OFR2 predicts that Sr2PtAl in No. 160 has a volume per atom of 33.1 Å^3/atom.
DFT-HSE06 predicts that RbNaMgO2 in No. 15 (-1.5% isotropic strain within the (001) plane) has a volume per atom of 15.7 Å^3/atom.
DFT-PBEsol predicts that Ag2CdGeS3Se in No. 8 has a volume per atom of 23.0 Å^3/atom.
DFT-r2SCAN gives Ti3Zn in No. 221 a volume per atom of 16.1 Å^3/atom.
PET-OMat-S (machine-learned potential) gives TiMnGa in I4mm a volume per atom of 13.8 Å^3/atom.
r2SCAN+rVV10 predicts that cubic antiperovskite Sr3BiN has a volume per atom of 28.1 Å^3/atom.
DFT-PBEsol predicts that Hg2Ge2TeSe in No. 11 has a volume per atom of 24.9 Å^3/atom.
r2SCAN+rVV10 predicts that C17H17NO2S in P21 has a volume per atom of 8.9 Å^3/atom.